Calculated properties

Task: estimate the r²SCAN result for Si: the Si(001) surface with 1 B, 1 Cl and 3 H added, and 1 Si removed, structure 5e988c.
Answer: E_rel (start = 0) -0.36 eV